First-principles data

La3Au4Si2 (C2/m)
functional: r2SCAN
CIELAB lightness L*: 75
colour parameter a*: 2
CIELAB yellow-blue coordinate b*: 8
colour coordinate C* (CIELAB): 9

ZrTi2S (Cmcm)
functional: r2SCAN
bulk elastic modulus: 145 GPa